{"compound": "Sc2CuGa3", "space_group": "P3m1", "system": "on the lattice of Sc2AuGa3", "method": "WC", "density of states N(E) averaged over approximately EF ± 0.2 eV [states/eV per atom]": 0.244}
{"compound": "Cu2MoO5", "space_group": "C2/m", "method": "r²SCAN", "theoretical aV (lowest direct gap) [eV]": 0.44, "relative change in magnetic moment per unit volumetric strain, (dM/M)/(dV/V)": -0.04, "bulk modulus B [GPa]": 50.9}
{"compound": "Cl6RbSnTl", "space_group": "P-31c", "method": "r2SCAN+rVV10", "distance to the convex hull [meV/atom]": 92, "atomization energy per atom [eV/atom]": 3.09, "density ρ [g/cm³]": 3.61, "formation energy with SOC [eV/atom]": -1.456}
{"compound": "RbS4Tl", "space_group": "P1", "method": "r2SCAN+rVV10", "hole effective mass along a direction 20° from [011] [m0]": 1.8, "hole effective mass along a direction 9° from [01−1] [m0]": 2.2, "effective hole mass along a direction 9° from the a axis [m0]": 3.4}
{"compound": "Ni7Sr2", "space_group": "R-3m", "method": "r²SCAN", "4d-projected local density of states at the Fermi level per eV per strontium atom": 0.19, "3d-projected local density of states at the Fermi level per eV per nickel atom": 0.75}
{"compound": "Cu2In5La", "space_group": "Immm", "method": "r²SCAN", "reflectance at 450 nm [%]": 65, "reflectance at 550 nm [%]": 68, "reflectance at 633 nm [%]": 69, "reflectance at 650 nm [%]": 68}
{"compound": "Br6KSrTi", "space_group": "Cc", "method": "r2SCAN+U+rVV10 shifted to the HSE06 gap", "long-wavelength index of refraction": 1.88, "high-frequency dielectric constant": 3.55, "589 nm refractive index": 1.94, "optical anisotropy Δn in the long-wavelength limit": 0.039, "birefringence Δn at 589 nm": 0.046, "photon energy at which the direct absorption coefficient reaches 1 μm⁻¹ [eV]": 2.72}
{"compound": "Ca2PtScO6", "space_group": "P21/c", "method": "r²SCAN", "mean on-site interatomic force constant (IFC) for Ca [N/m]": 105, "mean on-site interatomic force constant (IFC) for Pt [N/m]": 732, "mean on-site interatomic force constant (IFC) for Sc [N/m]": 208, "mean on-site interatomic force constant (IFC) for O [N/m]": 182}
{"compound": "ordered Rb0.5Na3.5CoO3", "space_group": "C2/m", "method": "r2SCAN+U", "average Rb vibrational frequency ωav [cm⁻¹]": 65, "average Na vibrational frequency ωav [cm⁻¹]": 208, "average Co vibrational frequency ωav [cm⁻¹]": 202, "average O vibrational frequency ωav [cm⁻¹]": 347}
{"compound": "ordered Hf0.5Zr0.5Nb", "space_group": "Cmm2", "method": "RPA@r2SCAN", "formation enthalpy [eV/atom]": 0.11}
{"compound": "CuNb2Se12Tl3", "space_group": "P2_1/c", "method": "revPBE+D3", "remark": "D3 may have made this false", "lattice parameter a [Å]": 9.557, "cell parameter along the b axis [Å]": 13.256, "unit cell dimension c [Å]": 16.949, "β angle [°]": 118.36}
{"compound": "Au4Sc2Zn5", "space_group": "Fmmm", "method": "r²SCAN", "unscreened plasma energy of the conduction electrons [eV]": 2.67, "lowest principal unscreened plasma frequency [eV]": 2.60, "lowest-energy plasmon [eV]": 11.29, "−ε1/ε2 at 633 nm": 0.27, "αs (opaque sample) [%]": 39, "light transmittance τv of a 10 nm layer [%]": 26}
{"compound": "Al2As4MgSn", "space_group": "I-42m", "method": "r2SCAN+rVV10", "formation enthalpy [eV/atom]": -0.49}
{"compound": "defect chalcopyrite Al2HgSe4", "system": "V_Hg defect, at the chemical potential limit most favorable to the defect", "method": "r2SCAN with HSE06 band edges", "remark": "further charges may be stable", "defect formation energy of the +4 charge state for EF at the valence band edge [eV]": 1.13, "defect formation energy of the +3 charge state for EF at the valence band edge [eV]": 0.70, "defect formation energy of the +2 charge state for EF at the valence band edge [eV]": 0.66, "defect formation energy of the 0 charge state for EF at the valence band edge [eV]": 2.13, "defect formation energy of the -1 charge state for EF at the valence band edge [eV]": 2.53, "defect formation energy of the -2 charge state for EF at the valence band edge [eV]": 3.82}
{"compound": "AgCuHfIn", "space_group": "F-43m", "method": "PBEsol", "remark": "without LO-TO splitting", "highest optical phonon frequency at Γ [cm⁻¹]": 154}
{"compound": "IrSc3Zn8", "space_group": "R3m", "method": "r²SCAN", "single-crystal elastic constant C11 [GPa]": 201, "single-crystal elastic constant C12 [GPa]": 69.2, "single-crystal elastic constant C13 [GPa]": 60.7, "single-crystal elastic constant C33 [GPa]": 171, "single-crystal elastic constant C44 [GPa]": 65.3, "single-crystal elastic constant C14 [GPa]": -3.8}
{"compound": "ErGaNi", "space_group": "Pnma", "method": "r²SCAN", "occupation n_5d per Er atom": 2.2, "occupied Er 5d band centre relative to EF [eV]": -2.52, "occupation n_3d per Ni atom": 8.8, "occupied Ni 3d band centre relative to EF [eV]": -1.90, "occupation n_4s per Ga atom": 1.2, "occupied Ga 4s band centre relative to EF [eV]": -6.76}
{"compound": "SSc2Te2", "space_group": "Cm", "system": "two-dimensional (2D) nanosheet, number of layers: 1", "method": "PET-OMat-S+D3(BJ) (machine-learned potential)", "formation enthalpy [eV/atom]": -1.25}
{"compound": "Ag3Pd3Sc2", "space_group": "P6_3/mmc", "method": "r²SCAN", "real dielectric function ε1(633 nm)": 3.6, "dielectric loss factor ε″ at 633 nm wavelength": 28}
{"compound": "S3Sc2", "space_group": "C2/c", "method": "r²SCAN", "per-axis rms displacement of Sc atoms from equilibrium at 298 K [Å]": 0.085, "per-axis rms displacement of S atoms from equilibrium at 298 K [Å]": 0.087}
{"compound": "C18H12ClN5", "space_group": "P-1", "method": "r2SCAN+rVV10", "effective electron mass at 23° to the [011] direction [m0]": 2.1, "effective electron mass at 3° to the [11−1] direction [m0]": 5.7, "electron effective mass at 28° from the a axis [m0]": 9.1}
{"compound": "As2BaF8", "space_group": "C2/m", "method": "HSE06+D3(BJ)", "theoretical bandgap [eV]": 6.09}
{"compound": "InIrSe3", "space_group": "R-3", "system": "(0001) surface, ending in half a plane of In over 3 Se", "method": "r2SCAN+rVV10", "outward relaxation of surface In atoms relative to the slab center [Å]": -0.06}
{"compound": "O5Rb2Si2", "space_group": "C2/c", "system": "conduction electrons", "method": "HSE06 + spin-orbit coupling", "thermoelectric power at room temperature and a carrier density of 1e+18 cm⁻³ [uV/K]": -397, "thermoelectric power at room temperature and a carrier density of 1e+19 cm⁻³ [uV/K]": -208}
{"compound": "La3RhSe2", "space_group": "C2/m", "system": "spin-orbit: if heavy", "method": "r2SCAN with the coupling to phonons", "linear specific heat coefficient γel (r2SCAN, incl. any SOC correction) [mJ/(mol K²)]": 13.01}
{"compound": "W on CdS(10-10)", "method": "r2SCAN with HSE06 band edges", "remark": "this method failed a lab check: a barrier's change between two contacts on one III–V crystal; this method failed a lab check: a barrier's change between two nitrides or other such compounds on Si or Ge", "electron Schottky barrier [eV]": -0.16, "hole Schottky barrier [eV]": 2.33}
{"compound": "CaCuAu3", "space_group": "I4mm", "method": "r²SCAN", "theoretical bandgap [eV]": 0.00}
{"compound": "Zn2SSe", "space_group": "I-42d", "method": "SCAN+rVV10", "remark": "doubtful: it includes the strain energy of another functional's geometry", "formation enthalpy [eV/atom]": -0.86}
{"compound": "NpO8PuY2", "space_group": "P-1", "method": "r2SCAN+U", "first-neighbor distance r(Np–O) [Å]": 2.14, "first-neighbor distance r(Pu–O) [Å]": 2.14, "first-neighbor distance r(Y–O) [Å]": 2.32}
{"compound": "InGaAs2(110)–IrSi interface", "method": "r²SCAN", "interfacial energy σ [J/m^2]": 1.23}
{"compound": "AgAlSiSe4", "space_group": "I-4", "system": "+2% uniaxial strain along [001]", "method": "r²SCAN", "mean ε_trans [%]": -0.816}
{"compound": "half-Heusler AsIrZr", "system": "temperature: 300, bands: hse06, carriers: holes, doping: 19", "method": "phonons at Γ and the response to a field (r2SCAN)", "DC dielectric constant specified in the AMSET settings": 22.3, "effective polar optical phonon energy [meV]": 27}